KTi(CO₃)(PO₄) (space group P2₁)
functional: r²SCAN shifted to the HSE06 gap
refractive index n<sub>b</sub> at 589 nm: 1.69
refractive index for 589 nm light polarised at an angle of 17° to the a-axis: 1.71
n(589 nm) at 25° from c: 1.82

Ca<sub>4</sub>NAsTe (space group Cmcm)
functional: PET-OMat-S (machine-learned potential)
lowest Γ-point phonon frequency excluding acoustic modes (imaginary reported as negative): 33.31 cm⁻¹